Simulation summary

Q: What does r²SCAN give for InAl11O17 [P6_3/mmc, No. 194] (at 300 kelvin)?
A: The lattice thermal conductivity is 6.6 W/(m K), the monoisotopic lattice thermal conductivity is 6.8 W/(m K), the lattice thermal conductivity at a crystallite size of 100 nm is 5.5 W/(m K), the lattice component of thermal diffusivity is 2.6 mm²/s, the C_V per unit volume is 2.53 MJ/(m³ K) and the anharmonic phonon linewidth as a percentage of phonon frequency (weighted by heat capacity) is 1.4.